DFT results

Sc<sub>6</sub>SbO<sub>12</sub> (R-3, rhombohedral); r²SCAN; vibrational entropy (50 K): 15 J/(mol K); vibrational entropy (100 K): 68 J/(mol K); vibrational entropy (200 K): 215 J/(mol K); vibrational entropy (298 K): 346 J/(mol K); vibrational entropy (600 K): 633 J/(mol K); vibrational entropy (1000 K): 864 J/(mol K)
Cr4Ru (I4/m), -3% biaxial strain in the (100) plane; PBEsol+DMFT; electronic heat capacity coefficient γ: 17.430 mJ/(mol K²)
Ga<sub>4</sub>RuSc<sub>5</sub> (P4/mmm, tetragonal); r²SCAN; energy above hull: 20 meV/atom; cohesive energy: 4.45 eV/atom; states at Fermi level: 0.39 per eV per atom; unenhanced Sommerfeld coefficient: 9.1 mJ/(mol K²); density: 5.53 g/cm³
NiLi<sub>2</sub>O<sub>3</sub> (C2/m, monoclinic); r2SCAN+U; isochoric heat capacity (50 K): 3.6 J/(mol K); isochoric heat capacity (100 K): 22.8 J/(mol K); isochoric heat capacity (200 K): 73.8 J/(mol K); isochoric heat capacity (298 K): 105.0 J/(mol K); isochoric heat capacity (600 K): 136.2 J/(mol K); isochoric heat capacity (1000 K): 144.6 J/(mol K)
HoTlSe<sub>2</sub> (R-3m, rhombohedral); r2SCAN+rVV10; isochoric heat capacity (50 K): 53.2 J/(mol K); isochoric heat capacity (100 K): 81.6 J/(mol K); isochoric heat capacity (200 K): 94.4 J/(mol K); isochoric heat capacity (298 K): 97.2 J/(mol K); isochoric heat capacity (600 K): 99.2 J/(mol K); isochoric heat capacity (1000 K): 99.6 J/(mol K)
HfMn (Pm-3m); r²SCAN; energy above hull: 142 meV/atom; cohesive energy: 4.80 eV/atom; states at Fermi level: 1.65 per eV per atom; unenhanced Sommerfeld coefficient: 7.78 mJ/(mol K²); density: 10.86 g/cm³; formation energy with spin-orbit coupling: -0.017 eV/atom
Pd<sub>6</sub>MgSb<sub>2</sub> (P-62m, hexagonal); r²SCAN; energy above hull: 62 meV/atom; cohesive energy: 3.96 eV/atom; states at Fermi level: 0.35 per eV per atom; unenhanced Sommerfeld coefficient: 7.29 mJ/(mol K²); density: 10.07 g/cm³; formation energy with spin-orbit coupling: -0.463 eV/atom
Tl<sub>2</sub>Pd (I4/mcm, tetragonal); PBEsol+DMFT; electronic heat capacity coefficient γ: 2.721 mJ/(mol K²)
Fe3NiS6 (R-3); PBEsol+DMFT; electronic heat capacity coefficient γ: 51.22 mJ/(mol K²)
Os<sub>2</sub>Ba<sub>3</sub>LiO<sub>9</sub> (P6<sub>3</sub>/mmc, hexagonal); r²SCAN; energy above hull: 15 meV/atom; cohesive energy: 5.49 eV/atom; states at Fermi level: 0.30 per eV per atom; unenhanced Sommerfeld coefficient: 10.5 mJ/(mol K²); density: 7.60 g/cm³; formation energy with spin-orbit coupling: -2.194 eV/atom
Cu<sub>2</sub>Ag<sub>4</sub>F<sub>9</sub> (C2/c, monoclinic); r2SCAN+U; energy above hull: 57 meV/atom; states at Fermi level: 0.34 per eV per atom; unenhanced Sommerfeld coefficient: 12.0 mJ/(mol K²); density: 5.72 g/cm³
Zn<sub>4</sub>Au<sub>3</sub>MgY<sub>2</sub> (P-4m2, tetragonal); r²SCAN; energy above hull: 58 meV/atom; cohesive energy: 3.16 eV/atom; states at Fermi level: 0.45 per eV per atom; unenhanced Sommerfeld coefficient: 10.7 mJ/(mol K²); density: 9.08 g/cm³; formation energy with spin-orbit coupling: -0.567 eV/atom
YPd3B (P4mm); r²SCAN; energy above hull: 67 meV/atom; cohesive energy: 5.23 eV/atom; states at Fermi level: 0.20 per eV per atom; unenhanced Sommerfeld coefficient: 2.30 mJ/(mol K²); density: 8.92 g/cm³
TaV2 (Cmmm), -0.8% uniaxial strain along [100]; PBEsol+DMFT; electronic heat capacity coefficient γ: 14.790 mJ/(mol K²)
glassy Co<sub>0.8</sub>W<sub>0.08</sub>P<sub>0.12</sub>; r²SCAN (remark: a learned potential made the glass; some cells are partly ordered); vibrational entropy at 300 K: 3.51 k_B per atom; zero-point energy: 38.1 meV/atom
SnNbTiC (P6<sub>3</sub>mc, hexagonal); r²SCAN; energy above hull: 0.0 meV/atom; cohesive energy: 6.14 eV/atom; states at Fermi level: 0.60 per eV per atom; unenhanced Sommerfeld coefficient: 5.64 mJ/(mol K²); density: 7.38 g/cm³; formation energy with spin-orbit coupling: -0.646 eV/atom